Computed values

Q: What does DFT (LDA) give for cesium nickel hydride (Cs$_{2}$NiH$_{4}$) (#139)?
A: The volume of the conventional unit cell (14 atoms) is 282.8 Å³ and the volume per atom is 20.20 Å³.

Task: estimate the PET-OMAD-S (machine-learned potential) result for PtAl intermetallic (#129).
Answer: unit cell volume (4 atoms) 58.55 Å³ and volume per atom 14.64 Å³

Task: estimate the DFT-PBEsol result for Pd$_{3}$Cd intermetallic (#221).
Answer: conventional cell volume 61.97 Å³ and number of atoms in the cell 4

Q: What does BEEF-vdW give for TiPt2Se5Te (Cm)?
A: The volume of the unit cell (Z = 2) is 463.9 Å³.

Task: estimate the Stillinger-Weber (force field) result for Cd2 Hg1 S1 Se2 (#8).
Answer: conventional cell volume (12 atoms) 322.3 Å³ and volume per atom 26.86 Å³

Task: estimate the DFT (r2SCAN) result for Bi1 Na1 O6 Ru1 Sb1 (#146).
Answer: volume of the unit cell (hexagonal axes, Z = 3) 394.3 Å³ and volume per atom 13.14 Å³

Q: What does PET-OMAD-S (machine-learned potential) give for vanadium molybdenum germanide (V$_{6}$MoGe) (#200)?
A: The cell volume is 107.5 Å³ and the number of formula units Z is 1.

Task: estimate the DFT (LDA) result for CuAg$_{3}$ intermetallic (#221).
Answer: conventional cell volume 59.44 Å³ and number of formula units Z 1

Task: estimate the r2SCANh result for Ag16ZnB15Se32 (I-4).
Answer: unit-cell volume 2473 Å³, number of formula units Z 2 and volume per atom 19.32 Å³

Q: What does DFT-PBEsol give for Ag$_{2}$Pd$_{4}$Al intermetallic (#1)?
A: The unit cell volume (7 atoms) is 104.7 Å³ and the volume per atom is 14.95 Å³.

Q: What does DFT (LDA) give for strontium zirconium oxide (SrZrO$_{3}$) (#161)?
A: The cell volume (hexagonal axes, 30 atoms) is 401.3 Å³.

Q: What does r2SCANh give for double perovskite Ba$_{2}$InTaO$_{6}$?
A: The unit cell volume (40 atoms) is 568.8 Å³.

Q: What does r2SCANh give for Sc2GeSe4 (Fd-3m)?
A: The unit-cell volume is 1445 Å³ and the number of formula units Z is 8.

Q: What does DFT (r2SCAN) give for Li$_{2}$MgIn$_{8}$ intermetallic (#123)?
A: The unit cell volume (11 atoms) is 263.7 Å³.

Task: estimate the hybrid DFT (HSE06) result for Al2 In1 N1 P2 (#8).
Answer: conventional cell volume (12 atoms) 215.2 Å³

Task: estimate the HSE12s result for BaAu$_{2}$In$_{2}$ intermetallic (#139).
Answer: cell volume V (Z = 2) 266.1 Å³

Task: estimate the DFT (r2SCAN) result for samarium zinc antimonide (Sm$_{2}$Zn$_{7}$Sb$_{7}$) (#160).
Answer: unit cell volume (hexagonal axes, 48 atoms) 1291 Å³

Q: What does DFT-PBE give for Ca$_{3}$Cu intermetallic (#62)?
A: The unit cell volume is 519.7 Å³ and the number of atoms in the cell is 16.

Task: estimate the r2SCAN+D4 result for Ag1 F10 Li1 Te2 (#15).
Answer: unit-cell volume 784.0 Å³ and number of formula units Z 4

Q: What does DFT-PBEsol give for Al1 C1 N1 Si1 (#156)?
A: The unit cell volume is 41.69 Å³ and the number of atoms in the cell is 4.

Task: estimate the r2SCAN+rVV10 result for platinum fluoride (PtF$_{5}$) (#15).
Answer: conventional cell volume (Z = 4) 299.0 Å³

Task: estimate the DFT-PBEsol result for ordered Ba$_{1.5}$Sr$_{1.5}$SnS (#115).
Answer: unit cell volume (10 atoms) 384.2 Å³

Task: estimate the r2SCAN+rVV10 result for tin zinc sulfide (SnZnS$_{2}$) (#186).
Answer: conventional cell volume 186.3 Å³ and number of formula units Z 2

Task: estimate the DFT-PBEsol result for NaO8 (F222).
Answer: unit cell volume (Z = 4) 452.7 Å³